Calculated properties

According to r²SCAN, CuBa₂SbO₆ in I4/mmm has a real part of the dielectric function at 633 nm of 1.0 and an imaginary relative permittivity (2nk) at 633 nm of 6.9.
At the r²SCAN level, intermetallic Ta₆Nb₂Au in C2/m shows a real part of the dielectric function at 633 nm of -11 and an imaginary relative permittivity (2nk) at 633 nm of 25.
At the r²SCAN level, Sr₂Pd₆GaGe (strontium palladium gallium germanide) in C2/m shows a real part of the dielectric function at 633 nm of 1.9 and an imaginary relative permittivity (2nk) at 633 nm of 17.
At the r²SCAN level, intermetallic MoNi₆Ga in P4/mmm shows a real part of the dielectric function at 633 nm of -8.6 and an imaginary relative permittivity (2nk) at 633 nm of 34.